We ran r²SCAN on Rh4SbTe3 (space group #63) and found that its cell volume is 632.3 Å³ and its number of atoms in the cell is 32.
We ran GGA-PBEsol on dolomite-type MgCdC2O6 (space group R-3) and found that its cell volume (hexagonal axes) is 309.0 Å³ and its number of formula units Z is 3.
We ran SevenNet-l3i5 (machine-learned potential) on MgCdGa4O8 (space group F-43m) and found that its cell volume is 639.2 Å³ and its number of formula units Z is 4.
When Mn2FeGa (space group P4/mmm) is calculated with r²SCAN (remark: doubtful: it relaxed to a cell whose proportions differ from the given one's by over 8%), the cell volume (Z = 1) is 53.60 Å³ and the volume per atom is 13.40 Å³.
When Li2GaBS4 (space group #82) is calculated with MACE-MPA-0+D3(BJ) (machine-learned potential), the cell volume (Z = 2) is 270.1 Å³.
When NiAu4Zn3 (space group #123) is calculated with PET-OMat-S (machine-learned potential), the cell volume is 125.3 Å³, the number of atoms in the cell is 8 and the volume per atom is 15.66 Å³.
When Ni3RhPt2 (space group #156) is calculated with HISS (remark: doubtful), the cell volume is 81.62 Å³, the number of atoms in the cell is 6 and the volume per atom is 13.60 Å³.
When K2RbYI6 (space group R3) is calculated with r²SCAN, the cell volume (hexagonal axes, 30 atoms) is 1483 Å³ and the volume per atom is 49.44 Å³.
We ran GGA-PBEsol on LaRh3B2 (space group #191) and found that its cell volume is 80.10 Å³ and its number of atoms in the cell is 6.
We ran r²SCAN on orthorhombic perovskite SrNbO3 and found that its cell volume (20 atoms) is 261.6 Å³ and its volume per atom is 13.08 Å³.
We ran PBEsol0 on Rb2CdZnSb2 (space group #187) and found that its cell volume is 207.6 Å³ and its number of formula units Z is 1.
When Ta2Nb3Ni17TlSb2 (space group #123) is calculated with r²SCAN, the cell volume (Z = 1) is 351.5 Å³ and the volume per atom is 14.06 Å³.
We ran r²SCAN+rVV10 on AuScS2 (space group #166) and found that its cell volume (hexagonal axes, Z = 3) is 268.2 Å³ and its volume per atom is 22.35 Å³.
When Si3Se2S4 (space group #43) is calculated with r²SCAN+rVV10, the cell volume is 1778 Å³, the number of formula units Z is 8 and the volume per atom is 24.69 Å³.
We ran r²SCAN on KTaS2 (space group P63/mmc) and found that its cell volume is 158.5 Å³ and its number of formula units Z is 2.
When NiCuAg3 (space group #8) is calculated with EAM (force field), the cell volume is 152.5 Å³, the number of atoms in the cell is 10 and the volume per atom is 15.25 Å³.
We ran r²SCAN on francium astatide (space group #221) and found that its cell volume (2 atoms) is 110.0 Å³ and its volume per atom is 54.98 Å³.
When magnesium tin nitride (space group #122) is calculated with vdW-DF-cx, the cell volume (Z = 4) is 231.0 Å³ and the volume per atom is 14.44 Å³.
We ran r²SCAN0 on SnF4 (space group I4/mmm) and found that its cell volume is 127.8 Å³ and its number of formula units Z is 2.
We ran PET-OMat-S (machine-learned potential) on HfZrNi3 (space group #36) and found that its cell volume (Z = 4) is 303.9 Å³ and its volume per atom is 15.20 Å³.
When Ni2In3 (space group P-3m1) is calculated with GGA-PBEsol, the cell volume is 86.61 Å³, the number of formula units Z is 1 and the volume per atom is 17.32 Å³.
We ran r²SCAN+SOC on V4C3 (space group #65) and found that its cell volume (14 atoms) is 138.0 Å³.
When CaGa3 (space group #63) is calculated with r²SCAN+rVV10, the cell volume (Z = 4) is 327.5 Å³.
We ran GGA-PBE on Hf2SnS5 (space group #156) and found that its cell volume (8 atoms) is 228.8 Å³.
When Na2Pb2Ge2O7 (space group #147) is calculated with r²SCAN, the cell volume is 198.4 Å³, the number of atoms in the cell is 13 and the volume per atom is 15.26 Å³.
We ran r²SCAN on Pd2TiGe (space group I4/mmm) and found that its cell volume is 119.5 Å³, its number of formula units Z is 2 and its volume per atom is 14.94 Å³.
We ran r²SCAN on HfTaC2 (space group #6) and found that its cell volume is 140.7 Å³ and its number of formula units Z is 3.
When Hf2GaN (space group #194) is calculated with HSE, the cell volume (8 atoms) is 123.6 Å³.
We ran HISS on BaNiZnAl2 (space group I4mm) and found that its cell volume (Z = 2) is 216.5 Å³.
We ran r²SCAN on LiFePb2O6 (space group #87) and found that its cell volume (20 atoms) is 220.4 Å³.
When Cs2Rb2K3NaS4 (space group Fmm2) is calculated with MACE-MPA-0+D3(BJ) (machine-learned potential), the cell volume is 1564 Å³ and the number of atoms in the cell is 48.
We ran r²SCAN+rVV10 on AgMg2AlTe4 (space group I-42m) and found that its cell volume is 509.0 Å³, its number of formula units Z is 2 and its volume per atom is 31.81 Å³.